Computed values

MnNi2Au (space group I4/mmm) / r2SCAN + spin-orbit coupling / Au orbital magnetic moment (spin quantization axis along c): 0.024 Bohr magnetons / orbital contribution to the Au magnetic moment with spins oriented along the a axis: 0.030 Bohr magnetons